DFT results

Within DFT-r2SCAN, LiRuO2 (Pnnm) is found to have a Ru NQCC (absolute value) of 116 MHz, a highest Ru NQR frequency of 33.2 MHz, an O-site V_zz of -9.18 ×10²¹ V/m², an EFG asymmetry (O) of 0.72, an O NQCC (absolute value) of 5.69 MHz and a highest O NQR frequency of 1.58 MHz.

Within DFT-PBEsol, the (001) surface plane of orthorhombic Co6 Ti5 Zn1 (Immm, No. 71) (6.2 Å thin film) is found to have a net spin moment of 0.00 μ_B/atom.

Within r2SCAN+U, monoclinic F8 Mo1 Ra2 (C2/m, No. 12) is found to have an average Bader volume of Ra of 28.7 Å3, an average Bader volume of Mo of 10.7 Å3 and an average Bader volume of F of 17.0 Å3.

Ta4Rh5 (I4/mmm) was studied in DFT-r2SCAN, where its unscreened free-electron (Drude) plasma energy equals 2.92 eV, its lowest bare plasma energy over all polarisations equals 2.66 eV, its solar-weighted absorptance of an optically thick sample equals 42 %, its visible light transmittance of a 10 nm film equals 13 % and its mean ε2 over 800–2500 nm (interband only, no Drude term) equals 38.

Within DFT-r2SCAN, tetragonal In1 Mg9 Sn2 (P4/mmm, No. 123) is found to have a R at λ = 450 nm of 75 %, a R at λ = 550 nm of 78 %, a R at λ = 633 nm of 75 % and a R at λ = 650 nm of 74 %.

tetragonal Ho2 Pb1 Pd2 (P4/mbm, No. 127) was studied in DFT-r2SCAN, where its hyperbolic spectral bandwidth Δ(ħω) equals 0.00 eV and its mean ε2 over 800–2500 nm (interband only, no Drude term) equals 35.

An oxygen-for-nitrogen substitution in rhombohedral yttrium carbodiimide (R-3c, No. 167) (equilibrated with the crystal's decomposition phases) was studied in r2SCAN with HSE06 band edges, where its defect formation energy ΔH_D,q (q = +1, E_F = E_V) equals -0.05 eV, its defect formation energy ΔH_D,q (q = 0, E_F = E_V) equals 3.43 eV and its defect formation energy ΔH_D,q (q = -1, E_F = E_V) equals 6.41 eV.

hexagonal Ga1 Sn1 Sr1 (P6_3/mmc, No. 194) was studied in DFT-r2SCAN, where its λ_e-ph equals 0.25, its partial λ of the lowest three phonon branches relative to λ_tot equals 50 %, its superconducting transition temperature equals 0.00 K, its anisotropic superconducting transition temperature equals 0.00 K, its phonon-enhanced Sommerfeld coefficient equals 1.4 mJ/(K² mol of formula units) and its density of states at the Fermi level for both spins equals 0.16 per eV per atom.

Within DFT-r2SCAN, cubic Ba4 Ir6 O19 (I23, No. 197) is found to have an electronic density of states N(E_F) with SO coupling of 0.46 per eV per atom.

tetragonal Au3 Hf2 Rh1 (P4mm, No. 99) was studied in PBEsol + spin-orbit coupling, where its Δ_SC equals 0.077 meV, its London magnetic penetration depth equals 75 nm, its coherence length in the superconducting state equals 700 nm, its phonon-enhanced Sommerfeld coefficient equals 9.8 mJ/(K² mol of formula units), its density of states at the Fermi level for both spins equals 0.46 per eV per atom and its plasma frequency equals 3.2 eV.

Within DFT-HSE06, CsYZnO3 (Cmcm) is found to have a computed energy band gap of 4.61 eV.

Within r2SCAN + spin-orbit coupling, p-type carriers in tetragonal Ag5 O4 P1 Se1 (P4/nmm, No. 129) (remark: The undoped crystal's own electrons and holes change the coefficient by 10 μV/K or more up to 10¹⁸ per cm³ at 600 K and up to 10¹⁹ at 900 K, and the second set's often at heavier doping and lower temperature too. Those values hang on the gap, and on giving electrons and holes the same relaxation time. r2SCAN usually makes a gap too narrow. HSE06 gives these bands a gap of 1.34 eV) is found to have a thermopower at room temperature for a doping level of 1e+18 cm⁻³ of 572 μV/K, a thermopower at room temperature for a doping level of 1e+19 cm⁻³ of 375 μV/K, a thermopower at room temperature for a doping level of 1e+20 cm⁻³ of 189 μV/K and a thermopower at room temperature for a doping level of 1e+21 cm⁻³ of 62 μV/K.

Within r2SCAN+rVV10, trigonal Li1 S6 Ti3 (P-3m1, No. 164) is found to have an elastic constant C11 of 160 GPa, an elastic constant C12 of 34.5 GPa, an elastic constant C13 of 12.9 GPa, an elastic constant C33 of 60.6 GPa, an elastic constant C44 of 17.9 GPa and an elastic constant C14 of 3.6 GPa.

Within DFT-r2SCAN, tetragonal Nb1 O6 Ti2 (P4_2/mnm, No. 136) is found to have a net spin moment of 0.11 μ_B/atom.

Within DFT-r2SCAN, monoclinic Ag3 Na1 S8 Sc4 (C2, No. 5) is found to have a net spin moment of 0.00 μ_B/atom.

Ba2CoUO6 (Fm-3m) was studied in r2SCAN+U, where its NN U–O separation equals 2.08 angstrom, its NN Co–O separation equals 2.12 angstrom and its NN Ba–O separation equals 2.97 angstrom.